{"compound": "Ta2Zn4N", "space_group": "P-6", "method": "r²SCAN", "volume [Å³ per atom]": 13.8}
{"compound": "GeNi3S5", "space_group": "R-3m", "method": "r2SCAN+rVV10", "volume [Å³ per atom]": 16.0}